Calculated properties

When CrMoSiO6 (space group P42nm) is calculated with r²SCAN+U, the chromium electric field gradient (V<sub>zz</sub>) is -1.85 ×10²¹ V/m², the (V<sub>xx</sub> − V<sub>yy</sub>)/V<sub>zz</sub> at the Cr site is 0.28, the Cr quadrupolar coupling constant C<sub>Q</sub> (absolute value) is 6.69 MHz, the highest nuclear quadrupole resonance frequency of chromium is 3.39 MHz, the molybdenum electric field gradient (V<sub>zz</sub>) is 11.6 ×10²¹ V/m² and the (V<sub>xx</sub> − V<sub>yy</sub>)/V<sub>zz</sub> at the Mo site is 0.40.
We ran r²SCAN with HSE06 band edges on interstitial H in Hf2ZrPt4Sb4 (space group I-42m) (in the growth that favours it most) and found that its formation energy with the Fermi level at midgap is 1.43 eV.
When MgRuGa5 (space group P4/mmm) is calculated with DFT (r2SCAN), the R(450 nm) is 50 %, the R(550 nm) is 62 %, the R(633 nm) is 62 % and the R(650 nm) is 61 %.
When (NH4)2Mo4O13 (space group P-1) is calculated with r²SCAN+rVV10, the ΔH<sub>f</sub> is -1.5 eV per atom.
When RhPd2PtGa2 (space group Pmc21) is calculated with DFT (r2SCAN), the colour parameter L* is 82, the CIELAB a* is 2, the b* (CIELAB color) is 6 and the C* is 6.
We ran DFT (r2SCAN) on dilute-limit S incorporation in fcc Cu (remark: it replaces Cu) and found that its heat of solution with respect to the pure elemental solute is 0.68 eV, its dissolution enthalpy under solute-saturated conditions is 1.35 eV, its volume change ΔV is 3.8 Å³ per solute atom and its strongest solute–vacancy binding energy among neighboring sites is 0.40 eV.
We ran r²SCAN + SOC on Sr2CrN3 (space group Cmcm) and found that its orbital moment μ<sub>L</sub> of Cr for spins parallel to the c axis is -0.010 Bohr magnetons and its Cr orbital moment for magnetization along the a axis is -0.004 Bohr magnetons.
When Ba<sub>2</sub>BeTe<sub>3</sub> (space group Pnma) is calculated with DFT (r2SCAN), the calculated direct band gap is 1.71 eV.
When CIrLa (space group P4<sub>2</sub>/mmc) is calculated with DFT (r2SCAN), the mean Bader charge on lanthanum atoms is 1.75 e, the mean Bader charge on iridium atoms is -0.47 e and the mean Bader charge on carbon atoms is -1.28 e.
We ran DFT (r2SCAN) on Mn2CoGa (space group Imm2) and found that its mean Bader charge on manganese atoms is 0.34 e, its mean Bader charge on cobalt atoms is -0.39 e and its mean Bader charge on gallium atoms is -0.29 e.
When amorphous Se<sub>0.81</sub>S<sub>0.11</sub>Sn<sub>0.08</sub> is calculated with r²SCAN+rVV10 (remark: a learned potential made the glass), the material density is 4.157 g cm⁻³, the Young's modulus E is 12.693 GPa, the average CN is 2.173, the average distance between bonded atoms is 2.396 Å and the formation energy is 0.012 eV per atom.
When B19 TiPt (space group Pmma) is calculated with PBEsol+DMFT, the largest long-lived d-shell local moment in the paramagnetic state is 0.218 Bohr magnetons, the max. instantaneous d moment is 1.614 Bohr magnetons and the mass enhancement m*/m is 1.205.